DFT-r2SCAN run on Sc2MnCo3 (#164) finished: conventional cell volume = 84.05 Å³, number of formula units Z = 1, volume per atom = 14.01 Å³
OFR2 run on ordered Mg0.4Cd0.6S (#119) finished: conventional cell volume = 476.2 Å³, number of atoms in the cell = 20
BEEF-vdW run on Ti3Ge (I4/mmm) finished: conventional cell volume = 129.7 Å³, number of formula units Z = 2, volume per atom = 16.22 Å³
r2SCAN+rVV10 run on KSnCl3 (Pnma) finished: conventional cell volume = 594.0 Å³, number of atoms in the cell = 20
r2SCAN+U run on CrSnF5 (#71) finished: conventional cell volume (Z = 2) = 221.9 Å³
DFT-HSE06 run on NbZn2Co (#123) finished: conventional cell volume = 55.65 Å³, number of formula units Z = 1, volume per atom = 13.91 Å³
DFT-r2SCAN run on TiSnO4 (#30) finished: conventional cell volume (Z = 2) = 133.2 Å³
PET-MAD-S 1.6 (machine-learned potential) run on SnSi3 (C2) finished: conventional cell volume = 340.0 Å³, number of formula units Z = 4
DFT (LDA) run on ordered Ba0.5Sr0.5AgGa (#164) finished: conventional cell volume = 151.7 Å³, number of atoms in the cell = 6, volume per atom = 25.28 Å³
DFT-r2SCAN run on tetragonal KN3 (I4/mcm) finished: conventional cell volume = 261.1 Å³, number of atoms in the cell = 16
r2SCAN+rVV10 run on KSiN2H (#64) finished: conventional cell volume (40 atoms) = 483.2 Å³
DFT-r2SCAN run on Ni3P (#82) finished: conventional cell volume (32 atoms) = 342.4 Å³